Computed values

GW (G0W0@r²SCAN) predicts that Ag2GeTeO6 (R3) has a quasiparticle weight at valence top of 0.76 and a quasiparticle weight at conduction bottom of 0.82.
r²SCAN predicts that MgMn3Rh4 (Pmmm) has a states at the Fermi level of 0.73 per eV per atom.
r²SCAN+rVV10 shifted to the HSE06 gap gives trigonal Ca3Te2S (P-3m1) a refractive index at 589 nm (across c) of 2.51 and a refractive index at 589 nm (along c) of 2.52.
r²SCAN+rVV10 gives triclinic C11H11ClN2O2S (P-1) an electron mass (at 6° from [110]) of 4.7 m_e, an electron mass (at 10° from the normal to the ab plane) of 9.1 m_e and an electron mass (at 13° from [1−10]) of 22 m_e.